DFT results

At the r2SCAN level, Zr2PbC MAX phase shows a volume of 19 Å³/atom.
According to HSE (33% exact exchange) defect energies in mass action, GaP grown in a hydrogen ambient (10^−2 bar, 700 °C, anion share 0.55) with Zn at a doping level of 10^17.1 cm⁻³ and given a post-growth anneal at 500 °C (remark: in holes, at the solubility limit) has a log10 of the doping limit per cm³ of 18.57.
At the HSE06 level, trigonal LaAcO3 (P3m1, No. 156) shows a magnetic moment of 0.0 μB/atom.
At the harmonic phonons (r2SCAN, with PBEsol+U's Born charges) level, HoFeO3 (Pnma) (element: O) shows a lowest optical phonon at Γ (negative if imaginary) by r2SCAN of 75 cm⁻¹, a highest phonon at Γ without the LO shift by r2SCAN of 630 cm⁻¹, a lowest phonon among the waves that double the cell (negative if imaginary) by r2SCAN of 65 cm⁻¹, a most imaginary phonon (negative, or 0 if there is none) by r2SCAN of 0 cm⁻¹, a top of the phonon spectrum by r2SCAN of 633 cm⁻¹ and a mean phonon frequency by r2SCAN of 325 cm⁻¹.
According to PBEsol, orthorhombic Mg3Ir2H4 (Cmmm, No. 65) has a volume of 11 Å³/atom.
Measurements on ZnS (zincblende, F-43m) at ambient pressure find a bulk modulus of 77.6 GPa. At the PBEsol level, zinc blende ZnS (F-43m, No. 216) (at 6 GPa) shows a bulk modulus of 106 GPa.
According to PBE, the orthorhombic CuSbS2(100) surface (Pmn21, No. 31) (film 3.9 angstroms in thickness) (remark: doubtful: it includes the strain energy of another functional's geometry) has a surface energy of 0.1 J/m2.
At the PBEsol level, CaC2-I (+0.5% [110] uniaxial strain) shows a lowest optical phonon at the zone centre (negative if imaginary) of 225.1 cm⁻¹.
At the PBEsol level, tetragonal BaPtBi3 (I4mm, No. 107) shows a volume of 31 Å³/atom.
At the AM05 level, trigonal AlNbCP (P3m1, No. 156) shows a density of states within about 0.2 eV of the Fermi level of 0.348 states/eV per atom and a mean Fermi velocity of 5.378 10⁵ m/s.
According to PBEsol, rock salt YN (Fm-3m, No. 225) has a bulk modulus of 171 GPa.
At the r2SCAN level, rhombohedral HfNbB2 (R-3m, No. 166) (in the HfNbC2 lattice) shows a resistivity times mean free path, ρλ (in the basal plane) of 9.101 10⁻¹⁶ Ω m² and a resistivity times mean free path, ρλ (along c) of 9.153 10⁻¹⁶ Ω m².
At the PBEsol level, hexagonal CsYHg4 (P6/mmm, No. 191) shows a resistivity at 300 K of 81 μΩ cm.
At the r2SCAN+U+V (U and V by linear response) level, rhombohedral Rb2NiPdF6 (R3m, No. 160) (element: Pd) shows a largest moment of an atom by r2SCAN+U+V of 1.75 μB.
At the HSE06 level, GaAlN2 (P3m1) shows a calculated least direct gap of 4.25 eV.
According to AM05, hexagonal Be (P63/mmc, No. 194) has a resistivity times mean free path, ρλ (along c) of 23.66 10⁻¹⁶ Ω m².